{"formula": "RbLiCdSe₂", "sg": "No. 119", "xc": "GGA-PBEsol", "formation energy [eV atom⁻¹]": -1.0}
{"formula": "C20H11Cl2F3N4", "sg": "P-1", "xc": "r2SCAN+rVV10", "formation energy [eV atom⁻¹]": -0.1}
{"formula": "spinel zinc gallate", "xc": "r2SCAN+rVV10", "formation energy [eV atom⁻¹]": -2.1}
{"formula": "TaMnRh₆", "sg": "No. 123", "xc": "AM05", "remark": "doubtful: it includes the strain energy of another functional's geometry", "formation energy [eV atom⁻¹]": -0.3}
{"formula": "Y4AsN3", "sg": "Pm-3m", "xc": "optB86b-vdW", "formation energy [eV atom⁻¹]": -1.5}
{"formula": "Ca₂In₄SO₇", "sg": "No. 160", "xc": "GGA-PBEsol", "formation energy [eV atom⁻¹]": -1.9}
{"formula": "TaNb2RuN4", "sg": "P3m1", "xc": "SCAN", "remark": "doubtful: it includes the strain energy of another functional's geometry", "formation energy [eV atom⁻¹]": -0.7}
{"formula": "InTa₆S₈", "sg": "No. 147", "xc": "r²SCAN", "formation energy [eV atom⁻¹]": -1.1}